When KSeO2F (P21/m) is calculated with HSE06 hybrid DFT, the calculated band gap is 5.2 eV.
When CsLiLu2O4 (#166) is calculated with HSE06 hybrid DFT, the calculated band gap is 3.9 eV.
We ran r2SCAN meta-GGA on Yb3InP (#123) and found that its calculated band gap is 0.0 eV.
We ran r2SCAN meta-GGA on Cs2MgI2Cl4 (#123) and found that its calculated band gap is 2.2 eV.
When K2BaO2 (I-42d) is calculated with HSE06 hybrid DFT, the calculated band gap is 2.8 eV.
When unstrained BaSe (Fm-3m) is measured, the band gap is 3.7 eV. We ran rev-vdW-DF2 on rock-salt BaSe (Fm-3m) (-2% uniaxial strain along [111]) and found that its calculated band gap is 2.0 eV.
We ran DFT-LDA on HfGeSi2O8 (I-4m2) (on the lattice of HfSnSi2O8) and found that its calculated band gap is 0.8 eV.
We ran r2SCAN meta-GGA on Na6As2S7 (#146) and found that its calculated band gap is 2.1 eV.
When Tl2HgGeS4 (#121) is calculated with HSE06+D3, the calculated band gap is 1.4 eV.
When Ir2SiS3 (#4) is calculated with HSE06 hybrid DFT, the calculated band gap is 0.2 eV.
When CuBe2AlB2 (#115) is calculated with r2SCAN meta-GGA, the calculated band gap is 0.0 eV.
When Ag2AuGe (#216) is calculated with DFT (PBEsol), the calculated band gap is 0.0 eV.